SrTiN2 [#129] by r2SCAN -> volume 14.5 Å³ per atom